Calculated properties

tetragonal ZnLi<sub>2</sub>SiTe<sub>4</sub> in I-42m, no. 121 | r²SCAN+rVV10 | frequency of the lowest Γ-point optical mode: 53 1/cm | max. Gamma-point phonon frequency (incl. LO/TO splitting): 389 1/cm
monoclinic Ca<sub>2</sub>TlAsTe<sub>4</sub> in Cm, no. 8 | r²SCAN+rVV10 | frequency of the lowest Γ-point optical mode: 34 1/cm | max. Gamma-point phonon frequency (incl. LO/TO splitting): 205 1/cm
Na3LuF6 in Cm | r²SCAN+rVV10 | frequency of the lowest Γ-point optical mode: 61 1/cm | max. Gamma-point phonon frequency (incl. LO/TO splitting): 456 1/cm
germanium disulfide-II | r²SCAN+rVV10 | frequency of the lowest Γ-point optical mode: 106 1/cm | maximum vibrational wavenumber: 421 1/cm
rhombohedral YTlTe<sub>2</sub> in R-3m, no. 166 | r²SCAN+rVV10 | frequency of the lowest Γ-point optical mode: 46 1/cm | maximum zone-center phonon frequency without the nonanalytic correction: 178 1/cm
orthorhombic CuC<sub>4</sub>N<sub>3</sub> in Pmn2<sub>1</sub>, no. 31 | r²SCAN+D4 | frequency of the lowest Γ-point optical mode: 18 1/cm | max. Gamma-point phonon frequency (incl. LO/TO splitting): 2293 1/cm
SnGeTeI2 in P3m1 | r²SCAN+rVV10 | frequency of the lowest Γ-point optical mode: 19 1/cm | max. Gamma-point phonon frequency (incl. LO/TO splitting): 166 1/cm | mean infrared-active phonon frequency: 19 1/cm
monoclinic Ga<sub>3</sub>AsO<sub>6</sub> in Pm, no. 6 | r²SCAN+D4 | frequency of the lowest Γ-point optical mode: 64 1/cm | max. Gamma-point phonon frequency (incl. LO/TO splitting): 968 1/cm | smallest principal static dielectric constant: 10.48
rhombohedral Po<sub>3</sub>TeO<sub>9</sub> in R-3, no. 148 | r²SCAN+rVV10 | frequency of the lowest Γ-point optical mode: 54 1/cm | max. Gamma-point phonon frequency (incl. LO/TO splitting): 785 1/cm | smallest principal static dielectric constant: 12.81
orthorhombic LiAuO<sub>2</sub>H<sub>2</sub> in Ibam, no. 72 | r²SCAN+D4 | frequency of the lowest Γ-point optical mode: 63 1/cm | max. Gamma-point phonon frequency (incl. LO/TO splitting): 3714 1/cm
orthorhombic ThCuAgTe<sub>3</sub> in Cmcm, no. 63 | r²SCAN+rVV10 | frequency of the lowest Γ-point optical mode: -45 1/cm | maximum vibrational wavenumber: 166 1/cm
orthorhombic potassium cyanate (KOCN) in Ima2, no. 46 | r²SCAN+rVV10 | frequency of the lowest Γ-point optical mode: 109 1/cm | max. Gamma-point phonon frequency (incl. LO/TO splitting): 2256 1/cm | mean infrared-active phonon frequency: 159 1/cm
triclinic PbGa2SiS6 in P1, #1 | r²SCAN+rVV10 | frequency of the lowest Γ-point optical mode: 52 1/cm | max. Gamma-point phonon frequency (incl. LO/TO splitting): 581 1/cm | mean infrared-active phonon frequency: 66 1/cm
SrThN2 in P63/mmc | r²SCAN+rVV10 | frequency of the lowest Γ-point optical mode: 45 1/cm | max. Gamma-point phonon frequency (incl. LO/TO splitting): 530 1/cm | mean infrared-active phonon frequency: 214 1/cm
monoclinic Tl<sub>5</sub>K<sub>6</sub>Rb<sub>4</sub>Cl<sub>15</sub> in C2/m, no. 12 | r²SCAN+rVV10 | frequency of the lowest Γ-point optical mode: 26 1/cm | max. Gamma-point phonon frequency (incl. LO/TO splitting): 195 1/cm | reciprocal effective permittivity for polarons (1/ε∞ − 1/ε0): 0.246
orthorhombic lanthanum diantimonide (LaSb<sub>2</sub>) in Cmcm, no. 63 | r2SCAN | frequency of the lowest Γ-point optical mode: -98 1/cm | maximum zone-center phonon frequency without the nonanalytic correction: 146 1/cm
tetragonal YLF (LiYF<sub>4</sub>) in I4<sub>1</sub>/a, no. 88 | r²SCAN+rVV10 | frequency of the lowest Γ-point optical mode: 139 1/cm | max. Gamma-point phonon frequency (incl. LO/TO splitting): 599 1/cm
orthorhombic beryllium metaphosphate (BeP<sub>2</sub>O<sub>6</sub>) in Aea2, no. 41 | r²SCAN+rVV10 | frequency of the lowest Γ-point optical mode: 82 1/cm | max. Gamma-point phonon frequency (incl. LO/TO splitting): 1342 1/cm
trigonal Zn<sub>2</sub>TlSbTe<sub>4</sub> in P-3m1, no. 164 | r²SCAN+rVV10 | frequency of the lowest Γ-point optical mode: 10 1/cm | max. Gamma-point phonon frequency (incl. LO/TO splitting): 200 1/cm
K8Li6Be6GeF30 in P3 | r²SCAN+rVV10 | frequency of the lowest Γ-point optical mode: -23 1/cm | max. Gamma-point phonon frequency (incl. LO/TO splitting): 897 1/cm
tetragonal Ga<sub>2</sub>MgTe<sub>4</sub> in I-4, no. 82 | r²SCAN+rVV10 | frequency of the lowest Γ-point optical mode: 59 1/cm | max. Gamma-point phonon frequency (incl. LO/TO splitting): 272 1/cm | reciprocal effective permittivity for polarons (1/ε∞ − 1/ε0): 0.0317
rhombohedral rubidium iodate (RbIO<sub>3</sub>) in R3m, no. 160 | r²SCAN+rVV10 | frequency of the lowest Γ-point optical mode: 88 1/cm | max. Gamma-point phonon frequency (incl. LO/TO splitting): 804 1/cm | mean infrared-active phonon frequency: 113 1/cm
Li2GeTe2 in P-3m1 | r²SCAN+rVV10 | frequency of the lowest Γ-point optical mode: -69 1/cm | max. Gamma-point phonon frequency (incl. LO/TO splitting): 357 1/cm
tetragonal Al<sub>2</sub>NaKS<sub>4</sub> in I-4, no. 82 | r²SCAN+rVV10 | frequency of the lowest Γ-point optical mode: 82 1/cm | max. Gamma-point phonon frequency (incl. LO/TO splitting): 526 1/cm | mean infrared-active phonon frequency: 122 1/cm
rhombohedral RhNaTe<sub>2</sub> in R-3m, no. 166 | r²SCAN+rVV10 | frequency of the lowest Γ-point optical mode: 104 1/cm | max. Gamma-point phonon frequency (incl. LO/TO splitting): 205 1/cm
hexagonal WPo<sub>3</sub>O<sub>9</sub> in P6<sub>3</sub>, no. 173 | r²SCAN+rVV10 | frequency of the lowest Γ-point optical mode: 35 1/cm | max. Gamma-point phonon frequency (incl. LO/TO splitting): 800 1/cm | smallest principal static dielectric constant: 50.44
orthorhombic Rb2MoSe4 in Pnma, #62 | r²SCAN+rVV10 | frequency of the lowest Γ-point optical mode: -11 1/cm | max. Gamma-point phonon frequency (incl. LO/TO splitting): 364 1/cm
trigonal lithium monophosphide (LiP) in P3<sub>2</sub>21, no. 154 | r²SCAN+D4 | frequency of the lowest Γ-point optical mode: -115 1/cm | max. Gamma-point phonon frequency (incl. LO/TO splitting): 452 1/cm
Cd2Cl3 in C2/m | r²SCAN+rVV10 | frequency of the lowest Γ-point optical mode: 33 1/cm | max. Gamma-point phonon frequency (incl. LO/TO splitting): 252 1/cm
triclinic Bi<sub>2</sub>Pb<sub>5</sub>O<sub>4</sub>F<sub>8</sub> in P-1, no. 2 | r²SCAN+rVV10 | frequency of the lowest Γ-point optical mode: -27 1/cm | max. Gamma-point phonon frequency (incl. LO/TO splitting): 613 1/cm
rhombohedral HfMgF<sub>6</sub> in R-3, no. 148 | r²SCAN+rVV10 | frequency of the lowest Γ-point optical mode: 113 1/cm | max. Gamma-point phonon frequency (incl. LO/TO splitting): 647 1/cm
orthorhombic lithium trifluoroberyllate (LiBeF<sub>3</sub>) in Ama2, no. 40 | r²SCAN+rVV10 | frequency of the lowest Γ-point optical mode: 24 1/cm | max. Gamma-point phonon frequency (incl. LO/TO splitting): 977 1/cm